Calculated properties

DFT (PBEsol) run on rubidium azide [No. 123] finished: cell volume = 76.73 Å³, number of atoms in the cell = 4, volume per atom = 19.18 Å³